Simulation summary

We ran rVV10 on C6HI2N3O6 [C2] (remark: doubtful) and found that its reciprocal of the direction-averaged inverse hole effective mass is 4.500 m₀.
We ran HSE06 hybrid DFT on RbLi5Bi2 [P3m1] and found that its computed band gap Eg is 0.26 eV.
We ran r2SCAN + spin-orbit coupling on n-type carriers in InSbSe [Pm] and found that its thermoelectric power (TEP) at 600 K with doping of 1e+18 per cubic centimetre is -482 μV K⁻¹, its thermoelectric power (TEP) at 600 K with doping of 1e+19 per cubic centimetre is -289 μV K⁻¹, its thermoelectric power (TEP) at 600 K with doping of 1e+20 per cubic centimetre is -145 μV K⁻¹ and its thermoelectric power (TEP) at 600 K with doping of 1e+21 per cubic centimetre is -77 μV K⁻¹.
We ran r2SCAN+rVV10 on LiTlReCl6 [P-31c] and found that its electric field gradient Vzz at Li is 0.011 ×10²¹ V/m², its electric field gradient asymmetry η at the lithium nucleus is 0.05, its magnitude of the Li quadrupole coupling constant is 0.011 MHz, its highest Li NQR frequency is 0.005 MHz, its electric field gradient Vzz at Tl is -6.87 ×10²¹ V/m² and its electric field gradient asymmetry η at the thallium nucleus is 0.02.
When NaV4O8 [Cm] is calculated with HSE06 hybrid DFT, the highest V on-site moment magnitude within atom-centered spheres is 1.45 μB.
When ScRuAl [Pnma] is calculated with r2SCAN meta-GGA, the R(450 nm) is 60 %, the R(550 nm) is 56 %, the R(633 nm) is 54 % and the R(650 nm) is 55 %.
When V4MoFe3 [Pmmm] is calculated with r2SCAN meta-GGA, the partial DOS of V 3d states at EF per eV and V atom is 0.84, the partial DOS of Mo 4d states at EF per eV and Mo atom is 0.23 and the partial DOS of Fe 3d states at EF per eV and Fe atom is 0.44.
We ran r2SCAN meta-GGA on NaBa2Fe2N3 [C2/c] and found that its effective mass of electrons is 2.10 m₀.
When Ca2Pd2Sb [C2/c] is calculated with r2SCAN meta-GGA, the intraband plasma frequency is 2.24 eV, the root-mean-square Fermi velocity is 3.44 ×10⁵ m/s, the ρλ is 36.1 ×10⁻¹⁶ Ω m², the lowest free-carrier plasma energy is 2.02 eV, the highest plasma frequency ωp in any direction is 2.62 eV and the best-axis ρλ is 29.0 ×10⁻¹⁶ Ω m².
When monoclinic RbTaO3 [C2/m] is calculated with r2SCAN meta-GGA, the electron Fröhlich coupling constant is 7.35 and the average LO phonon energy is 63 meV.
We ran r2SCAN meta-GGA on TlAsS2 [Cc] and found that its modulus of rigidity is 9 GPa and its Young's modulus E is 22 GPa.
We ran r2SCAN meta-GGA on ZnBe2Te3 [Cc] and found that its second-order elastic constant C44 is 31.8 GPa, its second-order elastic constant C55 is 31.4 GPa, its second-order elastic constant C66 is 38.4 GPa, its second-order elastic constant C15 is 9.5 GPa, its second-order elastic constant C25 is -9.1 GPa and its second-order elastic constant C35 is 0.5 GPa.
When CaBi4Si3O13 [P63] is calculated with r2SCAN meta-GGA, the Bi 6s orbital occupancy per atom is 1.8, the centre of gravity of the occupied Bi 6s states with respect to the top of the valence band is -8.00 eV, the Bi 6p orbital occupancy per atom is 1.3, the centre of gravity of the occupied Bi 6p states with respect to the top of the valence band is -3.80 eV, the Si 3p orbital occupancy per atom is 0.9 and the centre of gravity of the occupied Si 3p states with respect to the top of the valence band is -4.34 eV.
We ran DFT (PBEsol) on CdGaAlSSe3 [P1] (-2% biaxial strain parallel to (001)) and found that its strain energy per atom is 2.693 meV/atom and its mean in-plane stress σ∥ (positive = tensile) is -0.907 GPa.
When SrYAgS2Se [Cmcm] is calculated with r2SCAN meta-GGA, the effective mass of electrons is 0.82 m₀.
We ran DFT (PBEsol) on Sr4PbTe5 [I4/m] and found that its effective mass of electrons is 0.20 m₀.
We ran r2SCAN meta-GGA on SrNi5Sb3 [Cmcm] and found that its CIELAB lightness is 78, its CIELAB a* is -2, its yellowness (b*) is 16 and its chroma C* is 16.
We ran r2SCAN meta-GGA on the (001) AlN surface [P42/mnm] (top layer AlN, then AlN) and found that its computed Eg(surface) is 2.81 eV.
When C on P's site in Ca4GeP4 [P42/nmc] (in the growth that favours it most) is calculated with r2SCAN with HSE06 band edges (remark: further charges may be stable), the formation energy (charge +3, Fermi level at VBM) is 2.86 eV, the formation energy (charge +2, Fermi level at VBM) is 2.75 eV, the formation energy (charge +1, Fermi level at VBM) is 2.97 eV, the formation energy (charge 0, Fermi level at VBM) is 3.08 eV and the formation energy (charge -1, Fermi level at VBM) is 3.73 eV.
We ran r2SCAN+rVV10 on Bi2Sn2Te5 [P-3m1] and found that its effective mass of electrons is 0.22 m₀.
When a film of LaMg3(111) (Fm-3m) on La2O2Se(0001) (P-3m1) is calculated with r2SCAN+rVV10 with HSE06 band edges (remark: this method failed a lab check: a barrier's change between two metals on one substrate), the electron injection barrier is 0.53 eV and the hole injection barrier is 2.73 eV.
When CaPtF6(11-20) (R-3)/SnO2(101) (P42/mnm) is calculated with r2SCAN+rVV10 with HSE06 band edges, the valence band step from the substrate to the film is -0.787 eV and the conduction band step from the substrate to the film is 1.01 eV.
When Y2AuIn3 [Pmm2] is calculated with r2SCAN meta-GGA, the partial DOS of Y 4d states at EF per eV and Y atom is 0.93, the partial DOS of Au 5d states at EF per eV and Au atom is 0.092, the partial DOS of In 5s states at EF per eV and In atom is 0.026 and the partial DOS of In 5p states at EF per eV and In atom is 0.27.
When Sc2IrO6 [P42/mnm] (double counting: following, bands: r2scan, kelvin: 600) is calculated with r2SCAN+DMFT at 600 K with no U on the anions, paramagnetic, the paramagnetic DMFT band gap is 0.0 eV, the mass enhancement m*/m from DFT+DMFT is 1.34, the linear specific-heat coefficient γ (DMFT, per f.u.) is 18.7 mJ/(mol K²), the maximum single-axis long-lived local moment of the paramagnetic phase from DMFT is 0.50 μB and the highest DMFT-calculated instantaneous local moment along the quantization axis is 1.567 μB.